DFT results

Within PBEsol, AlB4N4P (R3m, rhombohedral) is found to have a unit cell volume (hexagonal axes) of 235.9 Å³ and a number of formula units Z of 3.

Al3PAs2 (I-4m2, tetragonal) was studied in LDA, where its unit cell volume (Z = 2) equals 260.1 Å³ and its volume per atom equals 21.67 Å³.